First-principles data

Compound; Symmetry; System; Theory; Remark; Result
Pr2O2S; I4/mmm; -; Boltzmann equation in r²SCAN+rVV10; -; "proportion of κ_L due to wave-like phonon tunnelling at 300 K (Boltzmann equation, r2SCAN) 3.00 %; ratio of largest to smallest principal lattice thermal conductivity at 300 K from the phonon Boltzmann equation at the r²SCAN level 2.94; lowest principal lattice thermal conductivity at 300 K from the phonon Boltzmann equation with r2SCAN force constants 2.97 W m⁻¹ K⁻¹; mean ratio of phonon line width to phonon frequency at 300 K (DFT-BTE, r2SCAN) 2.50 %; mean phonon thermal conductivity κ_ph at 300 K calculated using r2SCAN with van der Waals corrections 6.8 W m⁻¹ K⁻¹"
MgSrBaSi2O7; P2_1; -; r2SCAN; -; heat of formation -3.23 eV atom⁻¹
C2H5KN3O3PS2; P-1; holes; r²SCAN + spin-orbit coupling; The holes are so heavy that they may hop rather than move in bands, which the calculation assumes; "Seebeck coefficient at 600 K and a carrier concentration of 1e+18 cm⁻³ 747 uV/K; Seebeck coefficient at 600 K and a carrier concentration of 1e+19 cm⁻³ 549 uV/K; Seebeck coefficient at 600 K and a carrier concentration of 1e+20 cm⁻³ 350 uV/K; Seebeck coefficient at 600 K and a carrier concentration of 1e+21 cm⁻³ 146 uV/K"
Sn2Ga3CoY3; P-62m; -; r2SCAN; -; "d(log moment)/d(log volume) 4.31; bulk modulus −V(∂P/∂V) 70.6 GPa"
GaAg2Sc; F-43m; -; r2SCAN; -; "Sc-3d N(E_F) per eV per Sc atom 0.90; Ag-4d N(E_F) per eV per Ag atom 0.078; Ga-4s N(E_F) per eV per Ga atom 0.020; Ga-4p N(E_F) per eV per Ga atom 0.44"
PdCs2H4; P4_2/mnm; -; r²SCAN+rVV10; -; K_0 14 GPa
Sr2GeO4; I4/mmm; +1.5% biaxial strain in the (001) plane; HSEsol; -; theoretical energy gap 4.29 eV
Ag2SiAs2(110); I-42d; 9.6 Å film; r²SCAN+D3(BJ)-ATM; doubtful: it includes the strain energy of another functional's geometry; E_surf 0.66 J/m^2
RePbO4Cl; Pmn2_1; -; HSE06; -; "theoretical smallest direct band-gap energy E_g,dir 4.70 eV; theoretical band gap including spin-orbit coupling 4.18 eV; theoretical E_g^dir (with SOC) 4.29 eV"
Sn9TiO20; C2/m; at 300 K; r2SCAN; -; "third- to second-order force ratio F_3/F_2 in percent at classical thermal displacements 14; 4ph percentage of the scattering rate of heat-carrying modes 4"
C17H14ClCuN5O2; P-1; -; r²SCAN+rVV10; -; "average Bader volume per Cu atom 10.7 Å3; average Bader volume per C atom 9.4 Å3; average Bader volume per O atom 16.9 Å3; average Bader volume per N atom 16.3 Å3; average Bader volume per H atom 5.6 Å3; average Bader volume per Cl atom 31.7 Å3"
La2Cu2AsO2S; P4mm; -; r2SCAN; -; "La-5d N(E_F) per eV per La atom 0.043; La-4f N(E_F) per eV per La atom 0.018; Cu-3d N(E_F) per eV per Cu atom 0.23; As-4s N(E_F) per eV per As atom 0.014; As-4p N(E_F) per eV per As atom 0.70; O-2p N(E_F) per eV per O atom 0.017"